DFT results

When the (001) surface of PbBi7O8Cl8 (space group P4mm) is calculated with r2SCAN+rVV10, the E_surf is 0.21 J m-2. We ran PET-OMAD-S (machine-learned potential) on the (100) face of Sc5SiSe4 (space group #87) (17.1 Å film) and found that its E_surf is 0.98 J m-2. We ran WC on the (100) face of CrPtNi3 (space group #12) (6.3 Å film) (remark: doubtful: it includes the strain energy of another functional's geometry) and found that its E_surf is 2.68 J m-2. We ran r2SCAN meta-GGA on the (230) face of Cu2CdSiSe2S2 (space group #31) and found that its E_surf is 0.36 J m-2.